Crystal	Space group	Theory	Result
Cu<sub>2</sub>Yb<sub>3</sub>O<sub>4</sub>Br<sub>2</sub>	I4/mmm, no. 139	r2SCAN+rVV10	total DOS at the Fermi energy calculated with SOC 1.50 per eV per atom
RhRuTa<sub>2</sub>	I4/mmm, no. 139	r2SCAN	total DOS at the Fermi energy calculated with SOC 1.03 per eV per atom; E<sub>coh</sub> with spin-orbit coupling 6.99 eV per atom
Ir<sub>4</sub>TbB<sub>4</sub>	P4<sub>2</sub>/n, no. 86	r2SCAN	total DOS at the Fermi energy calculated with SOC 0.25 per eV per atom
Nb<sub>2</sub>HfN	P4/nmm, no. 129	r2SCAN	total DOS at the Fermi energy calculated with SOC 0.56 per eV per atom; E<sub>coh</sub> with spin-orbit coupling 6.77 eV per atom
Ta<sub>4</sub>MnSe<sub>8</sub>	P6<sub>3</sub>/mmc, no. 194	r2SCAN	total DOS at the Fermi energy calculated with SOC 0.24 per eV per atom
InAgPt<sub>2</sub>	Cmmm, no. 65	r2SCAN	total DOS at the Fermi energy calculated with SOC 0.29 per eV per atom
SnCa<sub>2</sub>SrO	P4/mmm, no. 123	r2SCAN	total DOS at the Fermi energy calculated with SOC 0.005 per eV per atom
Ca2RhPdSn4	Amm2	r2SCAN	total DOS at the Fermi energy calculated with SOC 0.38 per eV per atom
SnNbY	P4/nmm, no. 129	r2SCAN	total DOS at the Fermi energy calculated with SOC 0.40 per eV per atom
Ir<sub>2</sub>AuS<sub>4</sub>	Fd-3m, no. 227	r2SCAN	total DOS at the Fermi energy calculated with SOC 0.63 per eV per atom
PtSc<sub>3</sub>C	Imma, no. 74	r2SCAN	total DOS at the Fermi energy calculated with SOC 0.81 per eV per atom; E<sub>coh</sub> with spin-orbit coupling 5.85 eV per atom
VWNi6	Pmm2	r2SCAN	total DOS at the Fermi energy calculated with SOC 0.64 per eV per atom; E<sub>coh</sub> with spin-orbit coupling 5.10 eV per atom